HSE06 run on FeScF6 (R-3) finished: theoretical Eg (direct) = 5.61 eV
r²SCAN run on orthorhombic MnB4O5N2 (Imm2) finished: theoretical Eg (direct) = 0.99 eV